Simulation summary

compound  symmetry  system  method  remark  result  observed
Li2AuAl  F-43m  -  GGA-PBEsol  -  resistivity of a square wire of width 8 nm at 300 K 17.5 μΩ·cm  -
CuOCl  Pmmn  -  HSE06+D3  -  net magnetization 0.0 μB/atom  -
Sr2HfSnO6  P21/m  -  r²SCAN  -  E_form -3.1 eV atom⁻¹  -
LiH2AsO4  P1  -  r2SCAN+rVV10  -  theoretical density 2.98 g/cc; cohesive energy per atom 4.05 eV atom⁻¹  -
CaBiS2F  P4/nmm  2D sheet, 1 layer  PBE+D3(BJ)  -  cleavage energy 0.7 J m-2  -
TlLa2CuSe4  Cmcm  temperature: 300  Boltzmann equation in PET-MAD, on a structure that the potential relaxed and DFT didn't  -  directionally averaged lattice contribution to the thermal conductivity at 300 K (MLFF + BTE) 0.62 W m⁻¹ K⁻¹; highest principal lattice thermal conductivity at 300 K from the Peierls–Boltzmann equation with a machine-learned force field 0.80 W m⁻¹ K⁻¹; κ_L along the lowest-κ direction at 300 K (MLIP, BTE) 0.36 W m⁻¹ K⁻¹; MLIP-based Boltzmann-transport lattice thermal conductivity anisotropy (highest/lowest direction) at 300 K 2.21; direction-averaged LTC in the isotopically pure limit at 300 K (MLP-based phonon BTE) 0.63 W m⁻¹ K⁻¹  -
VAuBe4  P-3m1  -  r²SCAN  -  lowest optic-mode frequency ω_opt,min 116 cm^-1; maximum zone-center phonon frequency without the nonanalytic correction 736 cm^-1; root-mean-square vibrational frequency 419 cm^-1  -
corundum-type In2O3  -  -1.6% biaxial strain in the (0001) plane  GGA-PBEsol  doubtful  static k value 12  -
MnAlCrO4  Imma  -  r2SCAN+U  -  theoretical density 4.56 g/cc; E_compound − E_competing phases -1 meV per atom  -
Na5As2H  R3m  -  r²SCAN  -  net magnetization 0.0 μB/atom  -
NbRuSi  F-43m  on the lattice of VRuSi  GGA-PBEsol  -  electrical resistivity at 300 K 45 μΩ·cm  -
zinc-blende CdS  F-43m  -  revTPSS  -  electron band mass 0.13 m0  CdS (phase not stated): electron mass 0.2 m_e (isotropic)
FeCo2B  Pmc21  -  GGA-PBE  -  calculated VBM–CBM gap 0.0 eV  -
Ru2Be3  P4/mbm  -  PBEsol, quasi-harmonic to first order  -  orientationally averaged linear TEC α at T = 300 K (GGA-PBEsol) 7.7 ×10⁻⁶ K⁻¹; PBEsol mean coefficient of linear thermal expansion (CLTE) between 300 and 1000 K 9.4 ×10⁻⁶ K⁻¹; mode-averaged Grüneisen parameter at 300 K calculated with the PBEsol functional 1.62; PBEsol temperature derivative of pressure at constant volume at 300 K 5.03 MPa/K  -
zinc-blende MgSe  F-43m  -  r²SCAN  -  theoretical density 3.26 g/cc; cohesive energy per atom 3.59 eV atom⁻¹  MgSe (cubic): density 4.2 g/cm³; MgSe (phase not stated): cohesive energy 662 kJ/mol (heats of formation)
LaCd2SbO6  R3  -  r²SCAN  -  electron band mass 0.34 m0  -
Na2Sc2Si3O10  P-1  -  r²SCAN  -  theoretical density 3.15 g/cc; E_compound − E_competing phases 29 meV per atom; cohesive energy per atom 6.23 eV atom⁻¹  -
MgRuSn  P4/nmm  -  a learned potential, Reuss's bound at 300 K, on a structure that the potential relaxed and DFT didn't  -  Reuss bulk modulus at 300 K from a machine-learning interatomic potential 80 GPa  -
FePt2Zn  I4/mmm  -  r²SCAN  -  theoretical density 15.05 g/cc; E_compound − E_competing phases 0 meV per atom; cohesive energy per atom 4.86 eV atom⁻¹; N(E_F) 0.21 per eV per atom  -
CsFeO2  I-42d  -  PBE+U  -  E_form -1.8 eV atom⁻¹  -
MgCdSTe  P3m1  (11-20) surface, 6.5 Å film  SevenNet-0 (machine-learned potential)  -  specific surface energy 0.3 J m-2  -
Sr2PI2  C2/m  gap: HSE06, wavelength: 589, thickness: 500  an independent-particle absorption spectrum (r2SCAN, shifted to HSE06's gap)  -  calculated absorption onset relative to the band gap 0.04 eV; RI at 589 nm 2.24; refractive-index anisotropy at 589 nm 0.317  -
RbIO4  I41/a  -  the RPA on formation and cohesion (on PBEsol's orbitals)  -  cohesive energy in the random-phase approximation 2.66 eV atom⁻¹  -
TaC  P-6m2  on the lattice of TaN  GGA-PBEsol  -  average DOS within approximately ±0.2 eV of the Fermi level 0.714 states/eV per atom; average Fermi velocity 4.190 10⁵ m/s  -
Hf2Ge  I4/mcm  +2.4% biaxial strain in the (001) plane  GGA-PBEsol  -  volume 19 A^3/atom  -
InAlAs2  Pmc21  -  r2SCAN+rVV10  -  E_form -0.5 eV atom⁻¹  -
Ra2YNbO6  Fm-3m  -  r²SCAN  -  volume 16 A^3/atom  -
Ti3ON  R3m  -  PBEsol with the coupling to phonons  -  electronic specific heat coefficient γ 10.54 mJ/(mol K²)  -
perovskite NaMgF3  Pnma  -  r2SCAN+rVV10  without LO-TO splitting  highest optical phonon frequency at Γ 506 cm^-1  -
K3U4O12  P4mm  -  r²SCAN  -  theoretical density 6.73 g/cc; E_compound − E_competing phases 19 meV per atom; cohesive energy per atom 6.28 eV atom⁻¹  -
Bi2SSeTe  P21/m  -  LDA  doubtful: the gap is so narrow that the bands may be crossed or inverted  calculated VBM–CBM gap 0.1 eV  -
NiCuAl2  P4/mmm  -  revPBE  -  lowest ω_opt(Γ) (< 0 if imaginary) 136.4 cm^-1  -